Calculated properties

## B1 calcium monosulfide
GGA-PBEsol results
cell volume (8 atoms): 179.3 Å³

## Hf4Zr2CoBi2 (space group Amm2)
SCAN+rVV10 results
cell volume: 376.6 Å³
number of atoms in the cell: 18
volume per atom: 20.92 Å³

## CrRh3 (space group Pm-3m)
LDA results
cell volume: 51.15 Å³
number of atoms in the cell: 4
volume per atom: 12.79 Å³

## Sr2HfZrO6 (space group P4/mmm)
GGA-PBE results
cell volume: 143.6 Å³
number of formula units Z: 1